First-principles data

SnGeSi6 in P3m1 was studied in GFN1-xTB (tight binding), where its unit cell volume (8 atoms) equals 186.4 Å³.

Within r2SCAN+rVV10, CsDyCdSe3 in Cmcm, #63 is found to have a unit cell volume (24 atoms) of 741.8 Å³ and a volume per atom of 30.91 Å³.

Zn2BVAs4 in I-4, #82 was studied in PET-OMAD-S (machine-learned potential), where its unit cell volume (16 atoms) equals 311.5 Å³ and its volume per atom equals 19.47 Å³.

SrMg6La5 in Immm, #71 was studied in DFT-r2SCAN, where its cell volume V (Z = 2) equals 773.2 Å³.